Simulation summary

Formula & Space group & Functional & Result \\
\hline
rhombohedral Pb$_4$SnS$_2$Se$_3$ & R3m, #160 & PET-OMat-S (machine-learned potential) & volume of the conventional unit cell (hexagonal axes, Z = 3) 851.3 Å³ \\
Mg3SSe2 & Immm & r²SCAN+D4 & unit-cell volume (12 atoms) 231.5 Å³; volume per atom 19.29 Å³ \\
rhombohedral Th$_2$CF & R$\bar{3}$m, #166 & r²SCAN+rVV10 & volume of the unit cell (hexagonal axes) 216.2 Å³; number of formula units Z 3 \\
monoclinic ZrTi$_3$Nb$_3$ & P2$_1$/m, #11 & DFT (PBEsol) & unit cell volume (Z = 2) 247.4 Å³; volume per atom 17.67 Å³ \\
hexagonal SrAg$_2$Al$_3$ & P6/mmm, #191 & PET-MAD-S 1.6 (machine-learned potential) & conventional cell volume 122.2 Å³; number of atoms in the cell 6 \\
monoclinic K$_3$MgZn$_2$As$_3$O$_{12}$ & C2, #5 & DFT (PBEsol) & volume of the conventional unit cell 726.6 Å³; number of formula units Z 2 \\
rhombohedral As$_4$Se$_3$ & R$\bar{3}$m, #166 & vdW-DF-cx & volume of the unit cell (hexagonal axes, 21 atoms) 464.6 Å³ \\
rhombohedral InGa$_3$P$_3$As & R3m, #160 & DFT (r2SCAN) & unit cell volume (hexagonal axes) 532.4 Å³; number of atoms in the cell 24 \\
rhombohedral FrPd$_2$S$_3$ & R$\bar{3}$m, #166 & r²SCAN+rVV10 & unit-cell volume (hexagonal axes, Z = 6) 915.5 Å³ \\
ZrGeTe & Pnma & DFT (r2SCAN) & unit cell volume 263.5 Å³; number of formula units Z 4; volume per atom 21.96 Å³ \\
CeCo2P2 (cerium cobalt phosphide) & I4/mmm & DFT (r2SCAN) & volume of the conventional unit cell (Z = 2) 143.2 Å³; volume per atom 14.32 Å³ \\
W4S3Se4Te & P3m1 & rev-vdW-DF2 & cell volume V 241.5 Å³; number of formula units Z 1 \\
cubic Rn & Im$\bar{3}$m, #229 & r²SCAN+D3(BJ) & cell volume (2 atoms) 135.6 Å³ \\
monoclinic ordered Rb$_{0.2}$K$_{0.8}$F & C2/m, #12 & hybrid DFT (HSE06) & cell volume V (20 atoms) 401.7 Å³; volume per atom 20.08 Å³ \\
trigonal ScAl$_2$Si$_2$ & P$\bar{3}$m1, #164 & DFT (PBEsol) & cell volume (5 atoms) 90.57 Å³ \\
tetragonal AuCu$_4$ & I4/mmm, #139 & DFT (PBEsol) & unit cell volume (Z = 2) 125.6 Å³ \\
monoclinic Lu$_3$Se$_2$S$_2$ & C2/m, #12 & r²SCAN+rVV10 & volume of the conventional unit cell 326.8 Å³; number of atoms in the cell 14; volume per atom 23.34 Å³ \\
LiTi2Fe2Rh4Ge3 & P-3m1 & DFT (PBEsol) & unit cell volume (12 atoms) 152.6 Å³ \\
orthorhombic Li$_2$TlCl$_3$ & Immm, #71 & r²SCAN+SOC & volume of the conventional unit cell (Z = 2) 268.9 Å³; volume per atom 22.41 Å³ \\
hexagonal Hf$_3$Sn & P6$_3$/mmc, #194 & hybrid DFT (HSE06) & unit cell volume (Z = 2) 173.0 Å³ \\
triclinic Sr$_5$Ti$_5$O$_{13}$ & P$\bar{1}$, #2 & DFT (r2SCAN) & volume of the conventional unit cell (23 atoms) 300.4 Å³ \\
tetragonal CuAu$_2$AsSe$_4$ & I$\bar{4}$2m, #121 & hybrid DFT (HSE06) & volume of the conventional unit cell (16 atoms) 388.4 Å³; volume per atom 24.27 Å³ \\
ScCo2Si2 & I4/mmm & DFT-LDA & unit cell volume 128.6 Å³; number of atoms in the cell 10 \\
rhombohedral VS$_2$ & R3m, #160 & r²SCAN+rVV10 & cell volume (hexagonal axes, 9 atoms) 158.6 Å³; volume per atom 17.62 Å³ \\